Calculated properties

With r2SCAN, we obtain for sodium magnesium tin sulfide (Na2MgSnS4) in No. 10 a cell volume of 161.3 Å³ and a number of atoms in the cell of 8.

With PBE+D3(BJ), we obtain for As4S3Te3 in C2/m a unit cell volume (20 atoms) of 471.1 Å³.

Calculations on CuCo3Pt2 in P2/m with r2SCAN yield a unit cell volume of 76.74 Å³ and a number of atoms in the cell of 6.

With r2SCAN, we obtain for tungsten germanide (W3Ge) in No. 123 a unit cell volume (16 atoms) of 248.5 Å³.